DFT results

We ran r²SCAN+U on monoclinic Cr1 O5 Ti2 (Cc, no. 9) and found that its volume of the unit cell is 337.3 Å³ and its number of atoms in the cell is 32.
When CaCu4Zn8 (I4/mmm) is calculated with r²SCAN, the unit-cell volume (26 atoms) is 373.4 Å³ and the volume per atom is 14.36 Å³.
We ran r²SCAN+rVV10 on tetragonal Cd1 Cl6 Pb1 Sn1 (P4_2nm, no. 102) and found that its volume of the unit cell is 533.2 Å³ and its number of atoms in the cell is 18.
We ran r²SCAN on Hg2Nb2O7 (Fd-3m) and found that its unit cell volume (Z = 8) is 1152 Å³.
We ran r²SCAN+U+rVV10 on YNiO3 (R-3) and found that its unit-cell volume (hexagonal axes) is 312.3 Å³ and its number of formula units Z is 6.
We ran r²SCAN on orthorhombic Fe1 Hf1 Si1 (Pnma, no. 62) and found that its volume of the conventional unit cell is 178.8 Å³ and its number of formula units Z is 4.
We ran rVV10 on trigonal Ge1 In1 Sb1 Se1 (P3m1, no. 156) and found that its unit cell volume (4 atoms) is 122.1 Å³ and its volume per atom is 30.52 Å³.
When tetragonal Au1 Hf3 Ru2 (P4/mmm, no. 123) is calculated with r²SCAN, the cell volume V (Z = 1) is 106.5 Å³ and the volume per atom is 17.75 Å³.
When monoclinic Ni3 Pd7 (C2/m, no. 12) is calculated with r²SCAN, the unit cell volume is 278.2 Å³, the number of formula units Z is 2 and the volume per atom is 13.91 Å³.
When trigonal Al1 As3 In2 (P3m1, no. 156) is calculated with r²SCAN, the volume of the conventional unit cell is 158.9 Å³ and the number of atoms in the cell is 6.
We ran r²SCAN on monoclinic Ag8 Ga7 Mn1 O16 (C2/m, no. 12) and found that its volume of the unit cell (Z = 2) is 769.3 Å³.
We ran r²SCAN on tetragonal S3 W1 (P4/nmm, no. 129) and found that its volume of the unit cell (Z = 2) is 241.2 Å³.
When rock salt ZnS is calculated with HSE06, the unit-cell volume is 130.6 Å³ and the number of atoms in the cell is 8.
When tetragonal Al1 In3 Ta6 Zn2 (I4mm, no. 107) is calculated with HSE06, the unit cell volume is 425.4 Å³ and the number of atoms in the cell is 24.
When hexagonal Fe1 Pd5 (P-62m, no. 189) is calculated with EAM (force field), the unit cell volume is 85.92 Å³, the number of atoms in the cell is 6 and the volume per atom is 14.32 Å³.
When CsNaSe (F-43m) is calculated with r²SCAN, the volume of the conventional unit cell (12 atoms) is 486.9 Å³.
When Fe3CoNi8 (Cmmm) is calculated with GGA-PBEsol, the volume of the conventional unit cell is 254.1 Å³ and the number of atoms in the cell is 24.
When orthorhombic Al2 P4 Zn1 (Pna2_1, no. 33) is calculated with r²SCAN, the conventional cell volume (Z = 4) is 568.1 Å³.
When tetragonal Ge8 V7 Zr8 (P-4m2, no. 115) is calculated with r²SCAN, the cell volume is 406.9 Å³ and the number of formula units Z is 1.
When hexagonal Bi1 Li3 (P6_3/mmc, no. 194) is calculated with GGA-PBEsol, the volume of the conventional unit cell (8 atoms) is 164.2 Å³ and the volume per atom is 20.52 Å³.
We ran GGA-PBEsol on rhombohedral Ag1 B1 C4 N1 P3 (R3m, no. 160) and found that its volume of the conventional unit cell (hexagonal axes, 30 atoms) is 725.1 Å³.
We ran r²SCAN on triclinic Al2 As2 Ga1 Sb1 (P1, no. 1) and found that its volume of the conventional unit cell is 297.9 Å³ and its number of formula units Z is 2.
When monoclinic Be1 Ca2 N2 (C2/m, no. 12) is calculated with r²SCAN, the cell volume V (Z = 4) is 289.0 Å³ and the volume per atom is 14.45 Å³.
We ran MACE-MPA-0 (machine-learned potential) on Hf2IrAg (P4/mmm) and found that its unit-cell volume is 74.03 Å³, its number of formula units Z is 1 and its volume per atom is 18.51 Å³.